{"compound": "AgAsSeO6", "space_group": "P312", "system": "holes", "method": "HSE06 with spin–orbit coupling", "Seebeck coefficient at room temperature and a carrier concentration of 1e+18 cm⁻³ [μV/K]": 743, "Seebeck coefficient at room temperature and a carrier concentration of 1e+19 cm⁻³ [μV/K]": 544, "Seebeck coefficient at room temperature and a carrier concentration of 1e+20 cm⁻³ [μV/K]": 348, "Seebeck coefficient at room temperature and a carrier concentration of 1e+21 cm⁻³ [μV/K]": 160}
{"compound": "Ba₃S₂Se", "space_group": "Immm", "system": "conduction-band electrons", "method": "HSE06 with spin–orbit coupling", "Seebeck coefficient at room temperature and a carrier concentration of 1e+18 cm⁻³ [μV/K]": -498, "Seebeck coefficient at room temperature and a carrier concentration of 1e+19 cm⁻³ [μV/K]": -302, "Seebeck coefficient at room temperature and a carrier concentration of 1e+20 cm⁻³ [μV/K]": -127, "Seebeck coefficient at room temperature and a carrier concentration of 1e+21 cm⁻³ [μV/K]": -31}
{"compound": "Na₂O₁₀UW₂", "space_group": "P1̄", "system": "valence-band holes", "method": "HSE06 with spin–orbit coupling", "remark": "The holes are so heavy that they may hop rather than move in bands, which the calculation assumes", "Seebeck coefficient at room temperature and a carrier concentration of 1e+18 cm⁻³ [μV/K]": 676, "Seebeck coefficient at room temperature and a carrier concentration of 1e+19 cm⁻³ [μV/K]": 478, "Seebeck coefficient at room temperature and a carrier concentration of 1e+20 cm⁻³ [μV/K]": 281, "Seebeck coefficient at room temperature and a carrier concentration of 1e+21 cm⁻³ [μV/K]": 93}
{"compound": "KS₂Tm", "space_group": "R3̄m", "system": "valence-band holes", "method": "HSE", "Seebeck coefficient at room temperature and a carrier concentration of 1e+18 cm⁻³ [μV/K]": 563, "Seebeck coefficient at room temperature and a carrier concentration of 1e+19 cm⁻³ [μV/K]": 366, "Seebeck coefficient at room temperature and a carrier concentration of 1e+20 cm⁻³ [μV/K]": 182, "Seebeck coefficient at room temperature and a carrier concentration of 1e+21 cm⁻³ [μV/K]": 43}
{"compound": "AuInSe₂", "space_group": "I4̄2m", "system": "valence-band holes", "method": "r2SCAN with spin–orbit coupling", "Seebeck coefficient at room temperature and a carrier concentration of 1e+18 cm⁻³ [μV/K]": 600, "Seebeck coefficient at room temperature and a carrier concentration of 1e+19 cm⁻³ [μV/K]": 402, "Seebeck coefficient at room temperature and a carrier concentration of 1e+20 cm⁻³ [μV/K]": 210, "Seebeck coefficient at room temperature and a carrier concentration of 1e+21 cm⁻³ [μV/K]": 68}
{"compound": "distrontium cerate (Sr₂CeO₄)", "space_group": "Pbam", "system": "conduction-band electrons", "method": "r2SCAN with spin–orbit coupling", "remark": "The electrons are so heavy that they may hop rather than move in bands, which the calculation assumes", "Seebeck coefficient at room temperature and a carrier concentration of 1e+18 cm⁻³ [μV/K]": -832, "Seebeck coefficient at room temperature and a carrier concentration of 1e+19 cm⁻³ [μV/K]": -634, "Seebeck coefficient at room temperature and a carrier concentration of 1e+20 cm⁻³ [μV/K]": -435, "Seebeck coefficient at room temperature and a carrier concentration of 1e+21 cm⁻³ [μV/K]": -234}
{"compound": "strontium tetraborate (SrB₄O₇)", "space_group": "Pmn2₁", "system": "conduction-band electrons", "method": "r2SCAN with spin–orbit coupling", "Seebeck coefficient at room temperature and a carrier concentration of 1e+18 cm⁻³ [μV/K]": -532, "Seebeck coefficient at room temperature and a carrier concentration of 1e+19 cm⁻³ [μV/K]": -336, "Seebeck coefficient at room temperature and a carrier concentration of 1e+20 cm⁻³ [μV/K]": -160, "Seebeck coefficient at room temperature and a carrier concentration of 1e+21 cm⁻³ [μV/K]": -46}
{"compound": "B₂Ir₂Sr", "space_group": "Fddd", "system": "valence-band holes", "method": "HSE06 with spin–orbit coupling", "Seebeck coefficient at room temperature and a carrier concentration of 1e+18 cm⁻³ [μV/K]": 7, "Seebeck coefficient at room temperature and a carrier concentration of 1e+19 cm⁻³ [μV/K]": 7, "Seebeck coefficient at room temperature and a carrier concentration of 1e+20 cm⁻³ [μV/K]": 8, "Seebeck coefficient at room temperature and a carrier concentration of 1e+21 cm⁻³ [μV/K]": 18}
{"compound": "BiLa₃O₄Se₃", "space_group": "Amm2", "system": "valence-band holes", "method": "r2SCAN with spin–orbit coupling", "Seebeck coefficient at room temperature and a carrier concentration of 1e+18 cm⁻³ [μV/K]": 562, "Seebeck coefficient at room temperature and a carrier concentration of 1e+19 cm⁻³ [μV/K]": 366, "Seebeck coefficient at room temperature and a carrier concentration of 1e+20 cm⁻³ [μV/K]": 184, "Seebeck coefficient at room temperature and a carrier concentration of 1e+21 cm⁻³ [μV/K]": 98}
{"compound": "CuScTe2", "space_group": "R3m", "system": "electrons", "method": "r2SCAN with spin–orbit coupling", "remark": "The undoped crystal's own electrons and holes change the coefficient by 10 μV/K or more up to 10²⁰ per cm³ at 300 K, up to 10²⁰ at 600 K and up to 10²¹ at 900 K, and the second set's often at heavier doping and lower temperature too. Those values hang on the overlap, and on giving electrons and holes the same relaxation time. r2SCAN can close a real gap. HSE06 gives these bands a gap of 0.40 eV", "Seebeck coefficient at room temperature and a carrier concentration of 1e+18 cm⁻³ [μV/K]": -22, "Seebeck coefficient at room temperature and a carrier concentration of 1e+19 cm⁻³ [μV/K]": -56, "Seebeck coefficient at room temperature and a carrier concentration of 1e+20 cm⁻³ [μV/K]": -157, "Seebeck coefficient at room temperature and a carrier concentration of 1e+21 cm⁻³ [μV/K]": -60}
{"compound": "Ag₂BGaO₄", "space_group": "I4̄", "system": "valence-band holes", "method": "HSE06 with spin–orbit coupling", "Seebeck coefficient at room temperature and a carrier concentration of 1e+18 cm⁻³ [μV/K]": 785, "Seebeck coefficient at room temperature and a carrier concentration of 1e+19 cm⁻³ [μV/K]": 587, "Seebeck coefficient at room temperature and a carrier concentration of 1e+20 cm⁻³ [μV/K]": 390, "Seebeck coefficient at room temperature and a carrier concentration of 1e+21 cm⁻³ [μV/K]": 202}
{"compound": "Se₄SiZn₂", "space_group": "I4̄2m", "system": "valence-band holes", "method": "r2SCAN with spin–orbit coupling", "Seebeck coefficient at room temperature and a carrier concentration of 1e+18 cm⁻³ [μV/K]": 638, "Seebeck coefficient at room temperature and a carrier concentration of 1e+19 cm⁻³ [μV/K]": 443, "Seebeck coefficient at room temperature and a carrier concentration of 1e+20 cm⁻³ [μV/K]": 268, "Seebeck coefficient at room temperature and a carrier concentration of 1e+21 cm⁻³ [μV/K]": 132}